Calculated properties

We ran r2SCAN on cubic Pb₂SnZrO₆ [Fm-3m, no. 225] and found that its conventional cell volume is 557.8 Å³, its number of atoms in the cell is 40 and its volume per atom is 13.94 Å³.
We ran r²SCAN+D3(BJ) on InSiS3 [C2/m] and found that its volume of the unit cell is 435.6 Å³ and its number of atoms in the cell is 20.
When orthorhombic Ge₅STe₄ [Imm2, no. 44] is calculated with PBEsol, the volume of the conventional unit cell is 500.3 Å³ and the number of formula units Z is 2.
We ran GFN1-xTB (tight binding) on tetragonal In₄GaP₄As [I-4m2, no. 119] and found that its volume of the unit cell is 515.5 Å³ and its number of atoms in the cell is 20.
When tetragonal Mg₄Ta₂Pd₃Ir₃ [P4/mmm, no. 123] is calculated with vdW-DF-C09, the unit cell volume (Z = 1) is 184.8 Å³ and the volume per atom is 15.40 Å³.
When orthorhombic Sr₂Cu₂ScAlN₂ [Imma, no. 74] is calculated with HSE06, the unit-cell volume (32 atoms) is 599.8 Å³.
When monoclinic YNbO₄ [P2₁, no. 4] is calculated with SevenNet-0 (machine-learned potential), the cell volume V (Z = 2) is 150.0 Å³.
When rhombohedral B₅N₂As₃ [R3m, no. 160] is calculated with r²SCAN+SOC, the cell volume V (hexagonal axes) is 318.8 Å³, the number of atoms in the cell is 30 and the volume per atom is 10.63 Å³.
We ran r2SCAN on orthorhombic Zr₄Ga₃Si₄ [Cmcm, no. 63] and found that its cell volume (Z = 4) is 765.6 Å³ and its volume per atom is 17.40 Å³.
When layered LiNiO₂ [R-3m, no. 166] is calculated with PBE, the volume of the unit cell (hexagonal axes, 12 atoms) is 103.0 Å³.
When Mn2Al4O9 [Pbam] is calculated with PBE+U, the volume of the unit cell (Z = 2) is 366.9 Å³.
We ran PBEsol on tetragonal Sc₂MnFeAu₈ [I4/mmm, no. 139] and found that its volume of the unit cell (24 atoms) is 404.3 Å³ and its volume per atom is 16.85 Å³.
We ran MACE-MPA-0 (machine-learned potential) on tetragonal Ba₂ZrSnO₆ [P4/mmm, no. 123] and found that its unit cell volume (10 atoms) is 150.5 Å³ and its volume per atom is 15.05 Å³.
When triclinic Zn₂PdIrS₅ [P1, no. 1] is calculated with r²SCAN+rVV10, the unit cell volume (Z = 4) is 659.2 Å³.
When rhombohedral CuIrS₂ [R-3m, no. 166] is calculated with PBEsol, the unit cell volume (hexagonal axes, Z = 3) is 217.5 Å³.
When trigonal CsNp(AsO₄)₂ [P-3, no. 147] is calculated with r²SCAN+U, the volume of the conventional unit cell is 228.0 Å³, the number of atoms in the cell is 12 and the volume per atom is 19.00 Å³.